Simulation summary

formula; space group; case; functional; remark; result
NiRhPd; I4mm; -; DFT (r2SCAN); -; "site-projected magnetic moment of Ni 1.06 μB; site-projected magnetic moment of Rh 0.99 μB; site-projected magnetic moment of Pd 0.36 μB"
RbC2N7O6; P-1, triclinic; -; r2SCAN shifted to the HSE06 gap; -; "refractive index (589 nm, 42° from c) 1.66; n (λ = 589 nm, E at 20° to b) 1.70; index of refraction at 589 nm along a principal axis tilted 47° from a 1.81"
Ta6PtAl; Pm-3; on the lattice of V6PtAl; DFT (r2SCAN); -; bulk modulus 501 GPa
ZnSeO4·H2O; C2/c, monoclinic; -; r2SCAN shifted to the HSE06 gap; -; "refractive index (589 nm, 50° from c) 1.70; index of refraction along b at a wavelength of 589 nm 1.72; index of refraction at 589 nm along a principal axis tilted 24° from a 1.77"
Ag2CuAlTe4; I-4; -; r2SCAN+rVV10; -; "absolute value of eQV_zz/h at the aluminum nucleus 0.316 MHz; frequency of the uppermost Al NQR line 0.095 MHz; main component Vzz of the EFG tensor at Te 7.69 ×10²¹ V/m²; asymmetry parameter of the electric field gradient at Te 0.10"
Be3Al2C3; P3m1, trigonal; -; DFT (r2SCAN); -; net magnetization 0.0 μB per atom
cadmium indate (CdIn2O4); I4_1/amd, tetragonal; -; B1WC; -; "calculated widest DOS gap near the Fermi level EF 2.281 eV; calculated E_LUMO − E_HOMO 2.281 eV"
CdV2S6; C2/m, monoclinic; -; MS0; doubtful; N(E) within ~0.2 eV of EF 0.276 states/eV per atom